First-principles data

We ran DFT (r2SCAN) on orthorhombic CrNi2Rh3 (Cmmm) and found that its unit cell volume (24 atoms) is 305.3 Å³.

We ran hybrid DFT (HSE06) on In2Al4As3P3 (P3m1) and found that its volume of the conventional unit cell is 279.7 Å³ and its number of formula units Z is 1.

When tetragonal ordered Ga0.5Al0.5P (P-4m2) is calculated with PBE+D3(BJ), the cell volume V is 81.32 Å³, the number of atoms in the cell is 4 and the volume per atom is 20.33 Å³.

We ran DFT (r2SCAN) on trigonal CdSnTeO6 (P312) and found that its unit-cell volume (9 atoms) is 116.3 Å³.

When monoclinic Ge15Si (Pm) is calculated with GFN1-xTB (tight binding), the unit cell volume is 387.4 Å³, the number of formula units Z is 1 and the volume per atom is 24.22 Å³.

We ran PET-OMAD-S (machine-learned potential) on monoclinic Ga4AlAs3N2 (C2) and found that its cell volume is 342.1 Å³ and its number of atoms in the cell is 20.

We ran DFT (PBE) on tetragonal Ca3Cu2O4Cl2 (I4/mmm) and found that its unit cell volume is 330.2 Å³ and its number of atoms in the cell is 22.

When sulvanite-type copper vanadium telluride is calculated with r2SCAN+rVV10, the unit-cell volume (8 atoms) is 199.8 Å³ and the volume per atom is 24.97 Å³.

We ran DFT (PBEsol) on Sc2O2Se (P-3m1) and found that its unit cell volume is 70.01 Å³ and its number of formula units Z is 1.

When orthorhombic MgCoSn2 (Cmcm) is calculated with vdW-DF2, the cell volume V is 345.5 Å³ and the number of atoms in the cell is 16.

When trigonal KMnCrCl6 (P312) is calculated with DFT (PBE), the cell volume V is 250.4 Å³ and the number of atoms in the cell is 9.

When hexagonal Y2Ir6Al3B (P-6m2) is calculated with hybrid DFT (HSE06), the conventional cell volume is 191.6 Å³, the number of atoms in the cell is 12 and the volume per atom is 15.96 Å³.

When orthorhombic Pt3Ti2CuAl6 (Cmmm) is calculated with PET-OMat-S (machine-learned potential), the volume of the unit cell (24 atoms) is 357.9 Å³.

We ran MACE-MPA-0 (machine-learned potential) on Ta4AlC3 (P63/mmc) and found that its volume of the unit cell is 202.6 Å³ and its number of atoms in the cell is 16.

When triclinic K3RbAl4As4O2 (P1) is calculated with hybrid DFT (HSE06), the volume of the conventional unit cell is 324.5 Å³ and the number of formula units Z is 1.

We ran DFT (r2SCAN) on orthorhombic ScPdB4 (Pbam) and found that its unit cell volume is 233.8 Å³ and its number of formula units Z is 4.